SevenNet-0 (machine-learned potential) predicts that GeSi3Ti2 (C2) has a volume of the unit cell of 176.2 Å³ and a number of formula units Z of 2. PBE+U gives Cr4O11Sb2 (C2/m) a volume of the conventional unit cell of 400.2 Å³ and a number of formula units Z of 2. rVV10 gives CuInSe (Pma2) a unit cell volume of 297.1 Å³ and a number of formula units Z of 4. DFT-HSE06 predicts that ordered Ta1.5Nb0.5SnSe6 (P1) has a unit cell volume (18 atoms) of 481.8 Å³. r2SCAN+rVV10 predicts that Cl4Cs2Ge (I4/mmm) has a unit-cell volume of 464.5 Å³ and a number of atoms in the cell of 14. PET-OMAD-S (machine-learned potential) predicts that ordered Sn0.5Si0.5O2 (I41/amd) has a unit cell volume of 256.1 Å³, a number of atoms in the cell of 24 and a volume per atom of 10.67 Å³. DFT-r2SCAN gives Cr5Cu (P4/mmm) a cell volume of 68.68 Å³, a number of formula units Z of 1 and a volume per atom of 11.45 Å³. optB88-vdW gives iridium monoboride (P4/nmm) a unit-cell volume of 43.55 Å³ and a number of atoms in the cell of 4.